Computed values

Within DFT (r2SCAN), amorphous La$_{0.43}$Zr$_{0.38}$Hf$_{0.19}$O$_{1.78}$ (remark: a learned potential made the glass) is found to have a static dielectric constant of 22.859.

Within DFT (r2SCAN), amorphous silicon-hydrogen (57 at.% Si and 43 at.% H, 1.706 g/cc) (remark: a learned potential made the glass) is found to have a static dielectric constant of 8.488.